{"formula": "CuCN2", "sg": "Cmcm, #63", "xc": "r2SCAN+rVV10", "highest phonon frequency ω_max [cm^-1]": 2073, "frequency of the uppermost LO branch as q → 0 [cm^-1]": 2073, "mean phonon frequency [cm^-1]": 545, "Debye temperature θ_D from the average phonon frequency [K]": 1046, "widest gap in the phonon density of states [cm^-1]": 634, "zero-point energy [meV per atom]": 101.4}